Computed values

Within r2SCAN, the neutral point defect v(La) in lanthanum aluminum germanide (LaAl₂Ge₂) (space group P-3m1, #164) (La-rich) is found to have a unrelaxed formation energy of 2.93 eV.
the Ca-Mg-In compound Ca₃Mg₃In₂ (space group P-62m, #189) was studied in N12-SX (remark: doubtful), where its density of states within about 0.2 eV of the Fermi level equals 0.393 states/eV per atom.